Calculated properties

At the r2SCAN+rVV10 level, Cu(O$_{2}$)F$_{3}$ (space group P2/m) shows a net magnetic moment of 0.00 μB per formula unit. According to DFT-r2SCAN, AgCdVO4 (space group Cm) has a net magnetic moment of 0.00 μB per formula unit. At the DFT-r2SCAN level, ThCuSi (space group P6$_{3}$/mmc) shows a net magnetic moment of 0.5 μB per formula unit. According to r2SCAN+U, Rb$_{7}$GdFe$_{6}$O$_{2}$(PO$_{4}$)$_{8}$ (space group P$\bar{1}$) has a net magnetic moment of 7.00 μB per formula unit.